crystal	symmetry	system	functional	remark	result
GaCr₄Se₈	F-43m, no. 216	at a temperature of 600 K	r2SCAN	metallic, and in good metals electrons carry most of the heat; the lattice part leaves out scattering by electrons, so may be too high	phonon thermal conductivity (κph) 3.1 W/m·K; lattice contribution to thermal conductivity in the isotopically pure limit 3.1 W/m·K; κL at 100 nm grain size 2.1 W/m·K; lattice component of thermal diffusivity 1.7 mm²/s; CV/V 1.88 MJ/(m³ K); Cv-weighted anharmonic phonon linewidth as % of frequency 1.8
WPtAl2	P4/mmm	-	PBEsol	-	softest optical mode frequency at q = 0 (negative if unstable) 87.59 cm⁻¹
TlTmGeCl6	P312	-	r2SCAN+rVV10	-	conduction-band density-of-states effective mass 3.4 mₑ; effective density of states in the conduction band at 300 K 1.5e+20 cm⁻³; CB1–CB2 separation 0.18 eV; hole eff. mass 2.2 mₑ; hole density-of-states effective mass 2.1 mₑ; VB effective density of states at 300 K 7.5e+19 cm⁻³
C₂₆H₂₄CoN₂O₁₂	P-1, no. 2	-	r2SCAN+rVV10	-	μ_0M_s 0.056 T